DFT results

When GaCuZr (P63/mmc) is calculated with r2SCAN, the K is 129 GPa.